DFT results

A C_N center in a-Hf₁₈.₁₈N₁₈.₁₈O₄₅.₄₅Si₁₈.₁₈ (mean over sites) was studied in HSE06 (remark: this method missed its lab check in oxides; a learned potential made the glass), where its vertical transition level (+2 → +1) relative to the valence band maximum equals 2.78 eV, its vertical transition level (+2 → +1), depth below the conduction band minimum equals 1.61 eV, its vertical transition level (+1 → +2) relative to the valence band maximum equals 0.40 eV, its vertical transition level (+1 → +2), depth below the conduction band minimum equals 3.95 eV, its vertical transition level (0 → +1) relative to the valence band maximum equals -0.01 eV and its vertical transition level (0 → +1), depth below the conduction band minimum equals 4.39 eV.
Within HSE06, a Rh_Si center in a-O₆₆.₆₇Si₃₃.₃₃ (mean over sites) (remark: this method missed its lab check; a learned potential made the glass; HSE06 spreads holes too much in silica) is found to have a vertical transition level (+1 → 0) relative to the valence band maximum of 2.75 eV, a vertical transition level (+1 → 0), depth below the conduction band minimum of 4.74 eV, a vertical transition level (0 → +1) relative to the valence band maximum of 0.27 eV, a vertical transition level (0 → +1), depth below the conduction band minimum of 7.22 eV, a vertical transition level (0 → -1) relative to the valence band maximum of 4.77 eV and a vertical transition level (0 → -1), depth below the conduction band minimum of 2.73 eV.
Within HSE06, a Cu_Si center in a-Si₀.₄₂₈₆N₀.₅₇₁₄ (mean over sites) (remark: this method missed its lab check in oxides; a learned potential made the glass) is found to have a vertical transition level (0 → -1) relative to the valence band maximum of 2.31 eV, a vertical transition level (0 → -1), depth below the conduction band minimum of 1.96 eV, a vertical transition level (-1 → -2) relative to the valence band maximum of 2.26 eV, a vertical transition level (-1 → -2), depth below the conduction band minimum of 1.95 eV, a vertical transition level (-2 → -1) relative to the valence band maximum of 0.89 eV and a vertical transition level (-2 → -1), depth below the conduction band minimum of 3.38 eV.
N on O's site in amorphous La2Hf2O7 (mean over sites) was studied in HSE06 (remark: this method missed its lab check; a learned potential made the glass), where its vertical transition level (0 → +1) relative to the valence band maximum equals 0.32 eV, its vertical transition level (0 → +1), depth below the conduction band minimum equals 5.02 eV, its vertical transition level (0 → -1) relative to the valence band maximum equals 3.46 eV, its vertical transition level (0 → -1), depth below the conduction band minimum equals 1.88 eV, its vertical transition level (-1 → 0) relative to the valence band maximum equals 0.92 eV and its vertical transition level (-1 → 0), depth below the conduction band minimum equals 4.41 eV.
Within HSE06, an Agᵢ center in a-Hf₃₃.₃₃O₆₆.₆₇ (mean over sites) (remark: this method missed its lab check; a learned potential made the glass) is found to have a vertical transition level (0 → -1) relative to the valence band maximum of 5.14 eV, a vertical transition level (0 → -1), depth below the conduction band minimum of 0.48 eV, a vertical transition level (-1 → 0) relative to the valence band maximum of 2.84 eV and a vertical transition level (-1 → 0), depth below the conduction band minimum of 2.77 eV.
A H_O center in a-O₆₀Sc₄₀ (mean over sites) was studied in HSE06 (remark: this method missed its lab check; a learned potential made the glass; only 2 of 6 sites gave a value), where its vertical transition level (0 → -1) relative to the valence band maximum equals 5.59 eV and its vertical transition level (0 → -1), depth below the conduction band minimum equals 0.00 eV.
Within HSE06, electrons trapped by the film itself in a-La₄₀O₆₀ (mean over sites) (remark: this method missed its lab check; a learned potential made the glass; only 2 of 6 sites gave a value) is found to have a vertical transition level (-1 → -2) relative to the valence band maximum of 4.87 eV and a vertical transition level (-1 → -2), depth below the conduction band minimum of -0.19 eV.
A Br_O center in a-O₆₆.₆₇Ti₃₃.₃₃ (mean over sites) was studied in HSE06 (remark: this method missed its lab check; a learned potential made the glass; only 2 of 6 sites gave a value), where its vertical transition level (-1 → 0) relative to the valence band maximum equals 2.58 eV and its vertical transition level (-1 → 0), depth below the conduction band minimum equals 1.66 eV.